DFT results

| Formula | Space group | Theory | Remark | Result |
|---|---|---|---|---|
| NaBa3BiO6 | R-3c | DFT-r2SCAN | - | elastic constant (C11) 140 GPa; elastic constant (C12) 64.0 GPa; elastic constant (C13) 45.8 GPa; elastic constant (C33) 149 GPa; elastic constant (C44) 37.0 GPa; elastic constant (C14) -1.1 GPa |
| tetragonal Ga₂Ni₂YB | P4/mmm | DFT-r2SCAN | - | elastic constant (C11) 283 GPa; elastic constant (C12) 70.7 GPa; elastic constant (C13) 73.4 GPa; elastic constant (C33) 242 GPa; elastic constant (C44) 79.4 GPa; elastic constant (C66) 48.8 GPa |
| monoclinic HfEuSi₂O₇ | C2 | DFT-r2SCAN | - | elastic constant (C46) 25.8 GPa |
| triclinic C₄H₁₀N₄Na₂O₇ | P1̄ | r2SCAN+rVV10 | - | elastic constant (C45) -1.2 GPa; elastic constant (C46) -3.4 GPa; elastic constant (C56) 3.7 GPa |
| triclinic Rb₂Co(H₂P₂O₇)₂·2H₂O | P1̄ | r2SCAN+U | - | elastic constant (C44) 11.1 GPa; elastic constant (C55) 7.2 GPa; elastic constant (C66) 8.7 GPa; elastic constant (C14) 0.0 GPa; elastic constant (C15) 2.5 GPa; elastic constant (C16) 6.9 GPa |
| monoclinic VHfO₄F | C2/m | DFT-r2SCAN | - | elastic constant (C11) 230 GPa; elastic constant (C12) 69.8 GPa; elastic constant (C13) 123 GPa; elastic constant (C22) 265 GPa; elastic constant (C23) 61.7 GPa; elastic constant (C33) 237 GPa |
| ZrAuAl | P63mc | DFT-r2SCAN | - | elastic constant (C11) 238 GPa; elastic constant (C12) 98.4 GPa; elastic constant (C13) 75.5 GPa; elastic constant (C33) 175 GPa; elastic constant (C44) 83.0 GPa |
| monoclinic NbScS₄ | C2/m | r2SCAN+rVV10 | - | elastic constant (C46) -17.3 GPa |
| RuAs3 | P-1 | DFT-r2SCAN | - | elastic constant (C44) 97.5 GPa; elastic constant (C55) 75.3 GPa; elastic constant (C66) 92.3 GPa; elastic constant (C14) 3.4 GPa; elastic constant (C15) 12.8 GPa; elastic constant (C16) 15.9 GPa |
| cubic PtNi₄Ti | F4̄3m | DFT-r2SCAN | - | elastic constant (C11) 359 GPa; elastic constant (C12) 160 GPa; elastic constant (C44) 116 GPa |
| monoclinic Zn₁₁CoMg | C2/m | DFT-r2SCAN | - | elastic constant (C44) 60.2 GPa; elastic constant (C55) 35.7 GPa; elastic constant (C66) 13.9 GPa; elastic constant (C15) -6.7 GPa; elastic constant (C25) -5.5 GPa; elastic constant (C35) 8.1 GPa |
| La13Gd3O24 | C2 | DFT-r2SCAN | - | elastic constant (C11) 185 GPa; elastic constant (C12) 98.1 GPa; elastic constant (C13) 82.7 GPa; elastic constant (C22) 169 GPa; elastic constant (C23) 99.1 GPa; elastic constant (C33) 187 GPa |
| tetragonal Au₃RhMg₄ | P4/mmm | DFT-r2SCAN | - | elastic constant (C11) 132 GPa; elastic constant (C12) 86.9 GPa; elastic constant (C13) 82.6 GPa; elastic constant (C33) 133 GPa; elastic constant (C44) 62.0 GPa; elastic constant (C66) 63.0 GPa |
| orthorhombic PtTe₅ | Cmmm | r2SCAN+rVV10 | elastically unstable | elastic constant (C44) -7.2 GPa; elastic constant (C55) 11.7 GPa; elastic constant (C66) 22.9 GPa |
| monoclinic TaSnO₃ | C2 | DFT-r2SCAN | - | elastic constant (C11) 149 GPa; elastic constant (C12) 72.5 GPa; elastic constant (C13) 5.5 GPa; elastic constant (C22) 133 GPa; elastic constant (C23) -8.7 GPa; elastic constant (C33) 228 GPa |
| cubic AlCr₆Ge | Pm3̄ | DFT-r2SCAN | - | elastic constant (C11) 231 GPa; elastic constant (C12) 16.2 GPa; elastic constant (C44) 96.7 GPa |
| Sr2HfVO6 | C2/m | r2SCAN+U | - | elastic constant (C11) 344 GPa; elastic constant (C12) 115 GPa; elastic constant (C13) 79.8 GPa; elastic constant (C22) 339 GPa; elastic constant (C23) 99.2 GPa; elastic constant (C33) 300 GPa |
| Sc4As3Se | Cmmm | DFT-r2SCAN | - | elastic constant (C44) 51.0 GPa; elastic constant (C55) 85.7 GPa; elastic constant (C66) 51.2 GPa |
| orthorhombic Ni₃Co₃Nb₂ | Pmmm | DFT-r2SCAN | - | elastic constant (C11) 355 GPa; elastic constant (C12) 169 GPa; elastic constant (C13) 175 GPa; elastic constant (C22) 337 GPa; elastic constant (C23) 170 GPa; elastic constant (C33) 325 GPa |
| (H3O)NO3 | Pna21 | r2SCAN+rVV10 | - | elastic constant (C44) 16.1 GPa; elastic constant (C55) 2.9 GPa; elastic constant (C66) 10.7 GPa |
| La3CoZn | C2/m | DFT-r2SCAN | - | elastic constant (C11) 59.7 GPa; elastic constant (C12) 28.6 GPa; elastic constant (C13) 25.5 GPa; elastic constant (C22) 72.3 GPa; elastic constant (C23) 28.2 GPa; elastic constant (C33) 61.3 GPa |
| orthorhombic AgDySe₂ | P2₁2₁2₁ | DFT-r2SCAN | - | elastic constant (C11) 80.8 GPa; elastic constant (C12) 38.8 GPa; elastic constant (C13) 44.9 GPa; elastic constant (C22) 82.5 GPa; elastic constant (C23) 47.7 GPa; elastic constant (C33) 99.9 GPa |
| Sr2Rh3PdGa4 | P-4m2 | DFT-r2SCAN | - | elastic constant (C11) 146 GPa; elastic constant (C12) 68.9 GPa; elastic constant (C13) 90.2 GPa; elastic constant (C33) 141 GPa; elastic constant (C44) 35.8 GPa; elastic constant (C66) 32.9 GPa |
| BaLaAgTe3 | Cmcm | r2SCAN+rVV10 | - | elastic constant (C11) 74.2 GPa; elastic constant (C12) 28.7 GPa; elastic constant (C13) 18.1 GPa; elastic constant (C22) 51.4 GPa; elastic constant (C23) 24.0 GPa; elastic constant (C33) 66.4 GPa |